crystal	symmetry	method	remark	result
Y$_{6}$SiSe$_{5}$	C2/m	r²SCAN	-	elastic constant (C11) 136 GPa; elastic constant (C12) 41.7 GPa; elastic constant (C13) 56.1 GPa; elastic constant (C22) 135 GPa; elastic constant (C23) 57.1 GPa; elastic constant (C33) 119 GPa
amorphous tin gallium indium zinc oxide (Sn$_{0.61}$Ga$_{0.18}$In$_{0.12}$Zn$_{0.09}$O$_{1.76}$)	-	r²SCAN+rVV10	a learned potential made the glass	density 6.41 g/cm³